| formula | space group | functional | result |
|---|---|---|---|
| CsRbGa2H8 | R-3m | r²SCAN | Cs-site V_zz -2.14 ×10²¹ V/m²; quadrupole asymmetry parameter for cesium 0.00; size of the Cs NMR quadrupolar coupling C_Q 0.177 MHz; Cs NQR frequency ν_NQR (highest line) 0.038 MHz; Rb-site V_zz 2.34 ×10²¹ V/m²; quadrupole asymmetry parameter for rubidium 0.00 |
| monoclinic Cu2NiSnSe4 (copper nickel tin selenide) | No. 5 | r²SCAN | Cu-site V_zz -1.40 ×10²¹ V/m²; quadrupole asymmetry parameter for copper 0.42; size of the Cu NMR quadrupolar coupling C_Q 7.45 MHz; Cu NQR frequency ν_NQR (highest line) 3.84 MHz; Ni-site V_zz 5.85 ×10²¹ V/m²; quadrupole asymmetry parameter for nickel 0.43 |
| orthorhombic BaGe2O5 | No. 64 | r²SCAN | Ba-site V_zz 4.30 ×10²¹ V/m²; quadrupole asymmetry parameter for barium 0.43; size of the Ba NMR quadrupolar coupling C_Q 24.6 MHz; Ba NQR frequency ν_NQR (highest line) 12.6 MHz |
| tetragonal intermetallic LaNiAl5 | No. 123 | r²SCAN | La-site V_zz 3.64 ×10²¹ V/m²; quadrupole asymmetry parameter for lanthanum 0.00; size of the La NMR quadrupolar coupling C_Q 18.1 MHz; La NQR frequency ν_NQR (highest line) 3.89 MHz; Ni-site V_zz -1.51 ×10²¹ V/m²; quadrupole asymmetry parameter for nickel 0.00 |
| Na2PTe3 | C2/m | r2SCAN+rVV10 | P-site V_zz 1.42 ×10²¹ V/m²; quadrupole asymmetry parameter for phosphorus 0.31 |
| cubic Cs2NaAsBr6 | No. 225 | r2SCAN+rVV10 | Cs-site V_zz 0.00 ×10²¹ V/m²; Na-site V_zz 0.00 ×10²¹ V/m²; As-site V_zz 0.00 ×10²¹ V/m²; Br-site V_zz 30.6 ×10²¹ V/m²; quadrupole asymmetry parameter for bromine 0.00; size of the Br NMR quadrupolar coupling C_Q 228 MHz |
| inverse spinel NiGa2O4 | No. 91 | r2SCAN+U | Ni-site V_zz 0.056 ×10²¹ V/m²; quadrupole asymmetry parameter for nickel 0.72; size of the Ni NMR quadrupolar coupling C_Q 0.220 MHz; Ni NQR frequency ν_NQR (highest line) 0.119 MHz |
| hexagonal intermetallic HfCu2Zn | No. 194 | r²SCAN | Hf-site V_zz -10.5 ×10²¹ V/m²; quadrupole asymmetry parameter for hafnium 0.00; size of the Hf NMR quadrupolar coupling C_Q 859 MHz; Hf NQR frequency ν_NQR (highest line) 184 MHz; Cu-site V_zz -0.18 ×10²¹ V/m²; quadrupole asymmetry parameter for copper 0.00 |